Calculated properties

Cd2Zn2Te3Se (C2) (at 300 K) was studied in r2SCAN+rVV10, where its force from third-order IFCs as % of that from second-order IFCs at classical thermal displacements equals 23, its four-phonon share of heat-carrying phonon scattering in per cent equals 18 and its 100 × κ_C/(κ_P + κ_C) equals 2. Within r2SCAN, Ca2PdZn7 (P-4m2) is found to have a modulus of rigidity of 20.8 GPa, a Young's modulus E of 56.6 GPa, a Poisson ratio of 0.36, a theoretical density of 5.80 g cm⁻³, a bulk modulus (K) of 67.0 GPa and a universal anisotropy index A^U of 0.38.